DFT results

crystal; symmetry; functional; result
NiGa2MoO6; C2/c, No. 15; r2SCAN+U; "field gradient Vzz (Ni) 0.58 ×10²¹ V/m²; field gradient's asymmetry (Ni) 0.81; quadrupole coupling size (Ni) 2.26 MHz; highest NQR line (Ni) 1.25 MHz; field gradient Vzz (Ga) -4.32 ×10²¹ V/m²; field gradient's asymmetry (Ga) 0.35"
Rb2HgHfI6; R-3, No. 148; r2SCAN+rVV10; "field gradient Vzz (Rb) 0.49 ×10²¹ V/m²; field gradient's asymmetry (Rb) 0.00; quadrupole coupling size (Rb) 1.58 MHz; highest NQR line (Rb) 0.789 MHz; field gradient Vzz (Hf) 1.91 ×10²¹ V/m²; field gradient's asymmetry (Hf) 0.00"
BaP2TeO8; R32; r²SCAN; "field gradient Vzz (Ba) 11.8 ×10²¹ V/m²; field gradient's asymmetry (Ba) 0.00; quadrupole coupling size (Ba) 67.3 MHz; highest NQR line (Ba) 33.6 MHz; field gradient Vzz (P) -2.50 ×10²¹ V/m²; field gradient's asymmetry (P) 0.00"
TaPtS5; Cmcm; r2SCAN+rVV10; "field gradient Vzz (Ta) 6.74 ×10²¹ V/m²; field gradient's asymmetry (Ta) 0.17; quadrupole coupling size (Ta) 517 MHz; highest NQR line (Ta) 110 MHz"